Computed values

Task: estimate the r2SCAN+D3 result for SrIrN (space group P42/mmc).
Answer: volume of the unit cell (Z = 2) 109.9 Å³

Q: What does DFT (PBEsol) give for Mo₅Sc (space group No. 12)?
A: The unit cell volume is 190.2 Å³ and the number of atoms in the cell is 12.

Task: estimate the r2SCAN+U result for Ni₂Cs₅Cl₉ (space group No. 12).
Answer: volume of the conventional unit cell (Z = 2) 1058 Å³

Task: estimate the r2SCAN+rVV10 result for orthorhombic InS.
Answer: volume of the unit cell (8 atoms) 189.4 Å³

Task: estimate the DFT (PBE) result for Cu3Au-type Pt₃Mn.
Answer: cell volume V (4 atoms) 60.52 Å³ and volume per atom 15.13 Å³

Task: estimate the r2SCAN-L result for NiPtSi₂ (space group No. 26).
Answer: conventional cell volume (8 atoms) 109.5 Å³

Q: What does HSE06 hybrid DFT give for Al₆Ti₂Y (space group No. 191)?
A: The unit cell volume (9 atoms) is 156.9 Å³.

Q: What does r2SCAN meta-GGA give for vacancy-ordered double perovskite SnRb₂Br₆?
A: The unit cell volume (Z = 4) is 1243 Å³ and the volume per atom is 34.53 Å³.

Task: estimate the HSE06 hybrid DFT result for Ni₂LaGe₂ (space group No. 139).
Answer: unit cell volume (10 atoms) 172.5 Å³

Task: estimate the DFT (PBEsol) result for Ir₂NbZr (space group No. 38).
Answer: cell volume (8 atoms) 135.1 Å³

Task: estimate the PET-MAD-S 1.6 (machine-learned potential) result for SnGe₅Se₅Te (space group No. 156).
Answer: conventional cell volume 302.8 Å³, number of atoms in the cell 12 and volume per atom 25.23 Å³

Task: estimate the rVV10 result for HfVS₄ (space group No. 187).
Answer: unit cell volume (6 atoms) 122.0 Å³ and volume per atom 20.33 Å³

Task: estimate the r2SCAN+U result for Mn₂Cu₃SbO₆ (space group No. 12).
Answer: volume of the conventional unit cell (Z = 2) 308.9 Å³

Q: What does HSE06 hybrid DFT give for Cu₂NiPt (space group No. 25)?
A: The unit cell volume is 51.58 Å³ and the number of atoms in the cell is 4.

Q: What does DFT (PBEsol) give for SnSc₂La₂Si (space group No. 107)?
A: The unit-cell volume (12 atoms) is 315.7 Å³.

Q: What does r2SCAN meta-GGA give for NiGdAs (space group No. 194)?
A: The unit cell volume is 222.8 Å³ and the number of formula units Z is 4.

Task: estimate the HISS result for La₈As₂Sb₂SeS₃ (space group No. 12).
Answer: unit cell volume 929.4 Å³, number of formula units Z 2 and volume per atom 29.04 Å³

Task: estimate the DFT (PBEsol) result for NbN (space group No. 225).
Answer: unit cell volume 83.88 Å³ and number of atoms in the cell 8

Q: What does r2SCAN meta-GGA give for Y3Co4As4 (space group Immm)?
A: The unit cell volume is 367.7 Å³ and the number of atoms in the cell is 22.

Task: estimate the HSE06 hybrid DFT result for Hf5Ge3O16 (space group P31).
Answer: cell volume 753.1 Å³ and number of formula units Z 3

Q: What does r2SCAN+rVV10 give for InScTe₃ (space group No. 36)?
A: The unit cell volume is 660.2 Å³ and the number of atoms in the cell is 20.

Task: estimate the r2SCAN meta-GGA result for CuPt3Co4O8 (space group R-3m).
Answer: unit cell volume (hexagonal axes) 486.9 Å³ and number of atoms in the cell 48

Task: estimate the MACE-MPA-0+D3(BJ) (machine-learned potential) result for ScSbSe₂Te (space group No. 160).
Answer: unit cell volume (hexagonal axes, Z = 3) 393.6 Å³

Q: What does r2SCAN meta-GGA give for Pt₃Co₃ReMn₂V₃ (space group No. 2) (remark: doubtful)?
A: The unit-cell volume is 161.0 Å³, the number of formula units Z is 1 and the volume per atom is 13.42 Å³.